Calculated properties

Formula & Space group & Case & Method & Remark & Result \\
\hline
MoSTe on ZrS2 & - & - & HSE06 with r2SCAN's spin-orbit shift & unreliable, as it has next to no gap & calculated band gap of ZrS2 1.981 eV; calculated band gap of MoSTe 1.490 eV \\
monoclinic LiCuMn2O6 & Cm & - & r2SCAN+U & - & total magnetic moment per atom 0.0 μ_B/atom \\
Hf2Ta2Rh & I4/mmm & - & r2SCAN & - & Ta–Ta nearest-neighbor distance 2.79 Å; nearest-neighbour Hf–Rh distance 2.84 Å \\
tetragonal CsK2Ga9 & I-4m2 & - & r2SCAN shifted to the HSE06 gap & - & long-wavelength refractive index 5.10; high-frequency dielectric constant 26.0; refractive index at a wavelength of 589 nm 5.13; optical anisotropy Δn in the long-wavelength limit 0.408; birefringence at a wavelength of 589 nm 2.196; absorption threshold for vertical transitions at α = 1 μm⁻¹ 0.61 eV \\
trigonal CdHg5Te6 & P3m1 & - & PBEsol & - & lowest optical-branch frequency at the BZ center (negative for an imaginary mode) 14.89 cm⁻¹ \\
trigonal ThCu2P2 & P-3m1 & - & r2SCAN & - & mass per unit volume 7.74 g/cm3; formation energy ΔE_cp relative to the most competing phases 27 meV/atom; crystal binding energy relative to isolated atoms 4.98 eV atom⁻¹ \\
L12-ordered CuAu3(110) on a B3 BeTe(110) substrate & - & - & r2SCAN+rVV10 with HSE06 band edges & this method failed a lab check: a barrier's change between two metals on one substrate & electron Schottky barrier 1.57 eV; hole Schottky barrier 0.813 eV \\
orthorhombic Li3BS3 & Pnma & point defect Va_Li, 8d site (0.17, 0.51, 0.6) & r2SCAN with HSE06 band edges & further charges may be stable & number of unpaired electrons per defect of charge 0 1; number of unpaired electrons per defect of charge -1 0.00 \\
D022 VPd3 & I4/mmm & +2% biaxial strain parallel to (001) & vdW-DF2 & without LO-TO splitting & top zone-centre optical mode 185 cm⁻¹ \\
monoclinic NaTl4Cl5 & C2/m & - & r2SCAN+rVV10 & - & energy above the convex hull 38 meV/atom; crystal binding energy relative to isolated atoms 3.07 eV atom⁻¹; mass per unit volume 5.71 g/cm3; SOC-corrected formation energy -1.293 eV atom⁻¹ \\
HfNbPd & - & thin film exposing the (100) face, roughly 8 angstroms thick, using the ordered phase's crystallographic axes, outermost palladium atoms replaced by silver & r2SCAN & - & mean density of states in a window of roughly ±0.2 eV centred on E_F 0.780 states/eV per atom \\
rhombohedral Ni2HfGeO6 & R3 & - & r2SCAN+U & - & C11 357 GPa; C12 155 GPa; C13 146 GPa; C33 335 GPa; C44 112 GPa; C14 -3.5 GPa \\
Ca4PSbBr2 & P2/m & on the lattice of Ca4PAsBr2 & r2SCAN & - & mean nearest-neighbour distance 2.927 Å; avg. NN distance at the Sb site (6 neighbors) 2.961 Å \\
cubic BN & F-43m & C_B–Va_N center & PBE0 & C_B–v_N(-2) can rearrange into a lower defect; the host may rearrange around C_B–v_N(-2); C_B–v_N can rearrange into a lower defect & (0/−2) level relative to the valence band maximum 5.24 eV \\
SrSnO3 & Cmcm & Nd on Sr's site & r2SCAN with HSE06 band edges & 4f levels left out & (+1/0) level relative to the valence band maximum 4.09 eV; (+1/0) level's depth below the conduction band minimum 0.03 eV \\
monoclinic Sr2YSbO6 & P21/c & - & HSE06 & - & calculated band-gap energy 5.8 eV \\
tetragonal Ag2MgSiTe4 & I-42m & vanadium-on-magnesium substitution & r2SCAN+rVV10 with HSE06 band edges & further charges may be stable & (+1/0) level relative to the valence band maximum 0.41 eV; (+1/0) level's depth below the conduction band minimum 1.01 eV \\
monoclinic V4Ga3Al2 & C2/m & - & r2SCAN & - & bulk modulus B_0 113 GPa \\
Ti5B6 & Cmmm & - & r2SCAN & - & average interband dielectric loss factor ε″ over the 800–2500 nm band 24 \\
hexagonal CaGa2Sb2 & P63/mmc & - & r2SCAN+rVV10 & - & elastic shear modulus 32.3 GPa; E-modulus 80.0 GPa; ν 0.24; mass per unit volume 5.11 g/cm3; incompressibility K 50.4 GPa; Ranganathan–Ostoja-Starzewski anisotropy index 0.03 \\
trigonal CsK2YNb2O8 & P-3m1 & - & mTASK & - & calculated band-gap energy 5.9 eV \\
trigonal KCaYCl6 & P-31c & - & r2SCAN+rVV10 & - & E_form -2.7 eV atom⁻¹ \\
BaCa2Ge3O9 & P-1 & - & r2SCAN & - & bulk-to-shear modulus ratio 2.08; speed of sound (longitudinal) 5.40 km s⁻¹; shear wave velocity 2.92 km s⁻¹; average elastic wave velocity v_m 3.26 km s⁻¹; Debye temp. 400 K; minimum lattice thermal conductivity 1.1 W m⁻¹ K⁻¹ \\
amorphous Ge28Sb19Te28Se25 & - & - & r2SCAN with HSE06's shift & a learned potential made the glass; this method failed a lab check: Tauc gap, between like materials & calculated Tauc gap 0.775 eV \\